Calculated properties

Li<sub>2</sub>CN<sub>2</sub> (dilithium cyanamide) (No. 139) by r2SCAN -> conventional cell volume (10 atoms) 116.4 Å³